Computed values

With MVS, we obtain for potassium indium sulfide (KInS) (Cmcm) a hole eff. mass (directional harmonic avg.) of 0.211 m0. With r²SCAN+rVV10, we obtain for a 2D form of ordered W0.5Mo0.5SSe (Pmc21) (2-layer slab) a hole eff. mass (directional harmonic avg.) of 1.240 m0. Calculations on thallium molybdenum oxide (Tl6MoO12) (R-3) with GGA-PBEsol yield a hole eff. mass (directional harmonic avg.) of 3.196 m0, a modulus of rigidity (Hill average) of 37.11 GPa, a VRH Young's modulus of 101.8 GPa, an elastic modulus C11 of 178.7 GPa and an elastic modulus C12 of 109.3 GPa. Calculations on ScSeF (Cmcm) with HSE yield a hole eff. mass (directional harmonic avg.) of 0.477 m0. With r²SCAN+rVV10, we obtain for ordered PbS0.2Te0.8 (R3m) a hole eff. mass (directional harmonic avg.) of 0.698 m0. Calculations on CdPb2SnS4 (C2/m) with TM yield a hole eff. mass (directional harmonic avg.) of 0.323 m0. In experiments on LaCuOSe (P4/nmm), the hole mass is 1.6 m_e (1.7e+21 carriers per cm³, 298 K, Mg-doped, degenerate p-type, epitaxial film, free-carrier absorption). With r²SCAN+D4, we obtain for lanthanum copper oxyselenide (LaCuOSe) (P4/nmm) a hole eff. mass (directional harmonic avg.) of 0.664 m0. Calculations on Ca4PBiCl2 (P2/m) with GGA-PBEsol yield a hole eff. mass (directional harmonic avg.) of 0.329 m0, a modulus of rigidity (Hill average) of 15.99 GPa, a VRH Young's modulus of 41.04 GPa, a max. Γ phonon freq. (computed cell) of 257.3 cm^-1, a Voigt-Reuss-Hill Poisson ratio ν_VRH of 0.283 and a polycrystalline longitudinal elastic wave velocity v_l of 3.841 km/s. Calculations on lanthanum aluminum tantalum oxide (LaAlTa2O8) (P2/m) with r²SCAN yield a hole eff. mass (directional harmonic avg.) of 2.246 m0. With MS2, we obtain for ordered RbSnP0.5Sb0.5 (P3m1) (remark: doubtful: the gap is so narrow that the bands may be inverted) a hole eff. mass (directional harmonic avg.) of 0.197 m0. With TASK, we obtain for RbPN2 (Fd-3m) (remark: doubtful) a hole eff. mass (directional harmonic avg.) of 0.630 m0. Calculations on triclinic CaGe2O5 with AM05 yield a hole eff. mass (directional harmonic avg.) of 2.671 m0.